Computed values

Formula; Symmetry; Theory; Result; lab value
InZrTaO6; P-31c; r²SCAN; "E_hull 106 meV per atom; cohesive energy Ec 6.57 eV atom⁻¹; ρ 7.17 g/cm3; E_form (SOC) -2.894 eV atom⁻¹"; -
Mg2 Ra1 S3; No. 71; r²SCAN; "E_hull 9 meV per atom; cohesive energy Ec 4.16 eV atom⁻¹; ρ 4.29 g/cm3; E_form (SOC) -1.868 eV atom⁻¹"; -
Au2 F8 Sn1; No. 2; r2SCAN+rVV10; "E_hull 23 meV per atom; cohesive energy Ec 3.41 eV atom⁻¹; ρ 7.05 g/cm3; E_form (SOC) -1.766 eV atom⁻¹"; -
C8H20Br2CoO6; No. 2; r2SCAN+rVV10; "E_hull 161 meV per atom; cohesive energy Ec 4.10 eV atom⁻¹; ρ 2.08 g/cm3"; -
KDP-type NH6AsO4; -; r²SCAN; "E_hull 52 meV per atom; cohesive energy Ec 3.67 eV atom⁻¹; ρ 2.40 g/cm3"; density = 2.311 g/cm³ (tetragonal)
wurtzite CdSe; No. 186; r2SCAN+rVV10; "E_hull 0.0 meV per atom; cohesive energy Ec 2.74 eV atom⁻¹; ρ 5.59 g/cm3"; cohesive energy = 108.8 kcal/mol, density = 5.74 g/cm³ (300 K)
Mn1 O16 P4 V3; No. 6; r2SCAN+U; "E_hull 44 meV per atom; ρ 3.52 g/cm3"; -
cubic CdS; No. 216; r²SCAN; "E_hull 0.0 meV per atom; cohesive energy Ec 2.82 eV atom⁻¹; ρ 4.72 g/cm3"; "density = 4.82 g/cm³ (cubic); CdS (P63mc): cohesive energy = 538 kJ/mol, or 2.79 eV per atom (heats of formation)"
As2 Ba2 Ca1; No. 14; r2SCAN+rVV10; "E_hull 4 meV per atom; cohesive energy Ec 3.94 eV atom⁻¹; ρ 4.39 g/cm3"; -
RbPbInTe3; Cmcm; r2SCAN+rVV10; "E_hull 36 meV per atom; cohesive energy Ec 3.07 eV atom⁻¹; ρ 5.83 g/cm3; E_form (SOC) -0.688 eV atom⁻¹"; -
Br2 Cd1 S2 Sn2; No. 12; r2SCAN+rVV10; "E_hull 26 meV per atom; cohesive energy Ec 3.20 eV atom⁻¹; ρ 4.84 g/cm3; E_form (SOC) -0.713 eV atom⁻¹"; -
filled skutterudite BaFe4P12; -; r²SCAN; "E_hull 83 meV per atom; cohesive energy Ec 4.04 eV atom⁻¹; ρ 4.97 g/cm3"; -